| crystal | space group | method | result |
|---|---|---|---|
| MoRu$_{40}$Si$_{39}$ | No. 87 | r2SCAN | conventional cell volume (160 atoms) 1990 Å³; volume per atom 12.44 Å³ |
| NdNiSi$_{3}$ | No. 107 | PBEsol | cell volume V (Z = 2) 158.2 Å³ |
| WPd8 | I4/mmm | r2SCAN | unit cell volume (Z = 2) 267.5 Å³ |
| spinel hafnium(IV) nitride | - | PBEsol | conventional cell volume (Z = 8) 725.2 Å³ |
| RhNaRb2F6 | Fm-3m, no. 225 | PET-OMat-S (machine-learned potential) | unit cell volume (Z = 4) 643.5 Å³; volume per atom 16.09 Å³ |
| Hf$_{2}$O | No. 58 | r2SCAN | unit cell volume (6 atoms) 91.44 Å³ |
| PdPbBi | No. 216 | r2SCAN | cell volume V 312.0 Å³; number of atoms in the cell 12 |
| Mo$_{3}$Ru$_{3}$Co$_{2}$ | No. 25 | PBEsol | conventional cell volume 107.0 Å³; number of atoms in the cell 8 |
| In$_{2}$S$_{3}$ (indium sulfide) | No. 70 | r2SCAN | unit cell volume 1846 Å³; number of atoms in the cell 80 |
| ZrRhPdAl | No. 216 | mBEEF | volume of the unit cell (Z = 4) 254.3 Å³ |
| Pb$_{2}$InTaO$_{6}$ (lead indium tantalate) | No. 123 | LDA | volume of the unit cell 134.3 Å³; number of formula units Z 1 |
| Sn$_{6}$STe$_{5}$ | No. 164 | PET-OMat-S (machine-learned potential) | volume of the conventional unit cell (Z = 1) 376.5 Å³ |
| PbGeAs$_{2}$ | No. 160 | PET-OMAD-S+D3(BJ) (machine-learned potential) | unit cell volume (hexagonal axes, Z = 3) 336.0 Å³; volume per atom 28.00 Å³ |
| LaNiAl | C2/m | r2SCAN | volume of the unit cell (Z = 4) 250.7 Å³ |
| TaPd | P4/nmm | HSE06 | unit-cell volume 65.41 Å³; number of atoms in the cell 4 |
| Ca$_{4}$GdBi$_{3}$ | No. 162 | r2SCAN | cell volume V 513.9 Å³; number of formula units Z 2 |